Computed values

* Sc5 Se2 (No. 15): r²SCAN electrical resistivity due to phonon scattering at room temperature along the least resistive direction 195.63 μΩ·cm
* Y5BS4 (I4/m): r²SCAN volumetric mass density 4.62 g/cm^3, ΔE vs. competing phases 5 meV per atom, energy of cohesion 5.84 eV atom⁻¹, total DOS at the Fermi energy 0.27 per eV per atom